First-principles data

Calculations on zinc-blende ZnS in F-43m with DFT-PBEsol yield a volume of the unit cell of 154.1 Å³ and a number of formula units Z of 4.
Calculations on BF6InV in P1 with r2SCAN+U+rVV10 yield a unit-cell volume (Z = 1) of 140.3 Å³.
With DFT-r2SCAN, we obtain for Co2CrGa in Fm-3m a cell volume V of 182.6 Å³, a number of formula units Z of 4 and a volume per atom of 11.41 Å³.
With DFT (LDA), we obtain for BaO6SrTi2 in Pmm2 a volume of the conventional unit cell of 118.6 Å³ and a number of atoms in the cell of 10.
With rev-vdW-DF2, we obtain for BaTe2 in I4/mcm a unit cell volume (Z = 4) of 459.7 Å³.
Calculations on Zn2SiO4 in Cmmm with r2SCAN-L yield a unit-cell volume (14 atoms) of 135.9 Å³.
With AM05, we obtain for AsBiCd3 in Cmme (remark: doubtful: it relaxed to a cell whose proportions differ from the given one's by over 8%) a unit cell volume of 551.3 Å³ and a number of atoms in the cell of 20.
Calculations on Mg5Se4Te in Immm with DFT-PBEsol yield a unit cell volume of 427.0 Å³ and a number of formula units Z of 2.
Calculations on CCdHf2 in P6_3/mmc with DFT-r2SCAN yield a conventional cell volume (Z = 2) of 140.2 Å³.
Calculations on RuSiV in F-43m with MACE-MPA-0 (machine-learned potential) yield a unit cell volume of 191.0 Å³, a number of formula units Z of 4 and a volume per atom of 15.91 Å³.
Calculations on BeCdSSe in P3m1 with DFT (LDA) yield a volume of the unit cell of 79.83 Å³ and a number of atoms in the cell of 4.
With DFT-r2SCAN, we obtain for CoMnN2Sr in Pmmn a unit cell volume of 1039 Å³ and a number of formula units Z of 16.
Calculations on IrPt10Rh in C2/m with r2SCAN-L yield a volume of the conventional unit cell of 371.1 Å³, a number of formula units Z of 2 and a volume per atom of 15.46 Å³.
Calculations on hcp Mg with revTPSS yield a unit cell volume (2 atoms) of 45.25 Å³.
Calculations on BiBr6CaCs in P312 with DFT-PBEsol yield a volume of the conventional unit cell (Z = 1) of 376.3 Å³ and a volume per atom of 41.81 Å³.
With DFT-PBEsol, we obtain for CN3Nb4 in P3m1 a conventional cell volume (Z = 1) of 84.96 Å³.